Simulation summary

Compound, Method, Unit cell volume [Å³], Number of atoms in the cell
hawleyite (cadmium sulfide), PET-OMAD-S (machine-learned potential), 197.9, 8